Q: What does DFT (r2SCAN) give for LaNbAsO (P4/nmm)?
A: The magnetic moment is 0.00 μB per atom.

Task: estimate the r2SCAN+rVV10 with HSE06 band edges result for La on Hg's site in HgCd3Se4 (P-43m) (in the growth that favours it most) (remark: further charges may be stable).
Answer: formation energy E_f of the defect with charge +1 for a Fermi level at the top of the valence band 0.51 eV and formation energy E_f of the defect with charge 0 for a Fermi level at the top of the valence band 1.57 eV

Task: estimate the r2SCAN with HSE06 band edges result for interstitial Cd in CsCdP3O9 (Pnma) (remark: further charges may be stable).
Answer: E_ZPL (hole capture, initial charge 0) 3.40 eV, structural relaxation energy after a defect of charge 0 captures a hole 1.48 eV, emission peak energy for radiative hole capture in charge state 0 1.92 eV and photoluminescence linewidth at 300 K for recombination of a valence-band hole with the defect in charge state 0 0.71 eV

Q: What does DFT (r2SCAN) give for Mo12Ge3Si (Pmmm)?
A: The interband ε_2 averaged over 800–2500 nm is 37.

Task: estimate the DFT (r2SCAN) result for Hf2OsZn (P21/m).
Answer: magnetic moment 0.00 μB per atom

Q: What does r2SCAN+rVV10 give for C7H4N2O2Se (P2_1)?
A: The bulk modulus K is 15 GPa.

Task: estimate the DFT (r2SCAN) result for the (10-10) facet of Cu2Al intermetallic (P-3m1) (slab thickness = 3.6 Å).
Answer: work function Φ 3.95 eV

Q: What does DD-RSH-CAM give for O vacancy in CaV2O6 (C2/m) (site 4i at 0.09 0 0.73) (remark: further charges may be stable)?
A: The (+/2+) defect level above the top of the valence band is 2.09 eV and the (+/2+) defect level below the bottom of the conduction band is 4.32 eV.

Task: estimate the r2SCAN with HSE06 band edges result for RhPb on N-terminated diamond(001) (remark: this method failed its lab check).
Answer: Schottky barrier height for electrons 3.28 eV and Schottky barrier height for holes 2.02 eV

Q: What does r2SCAN+rVV10 give for sodium promethium bismuth selenide (Na3Pm2BiSe6) (C2/m) (remark: 4f levels left out)?
A: The distance to the convex hull is 1 meV/atom, the density ρ is 5.45 g cm⁻³ and the formation energy E_f calculated with spin–orbit coupling (SOC) is -1.573 eV atom⁻¹.

Task: estimate the hybrid DFT (HSE06) result for a disordered solid solution of Sc0.625Lu0.375VO4 (I4_1/amd).
Answer: calculated energy gap including spin-orbit interaction 4.26 eV and calculated bandgap bowing coefficient b 0.08 eV

Task: estimate the DFT (r2SCAN) result for Hf4AsN2S (P-6m2).
Answer: ΔE_f -1.53 eV atom⁻¹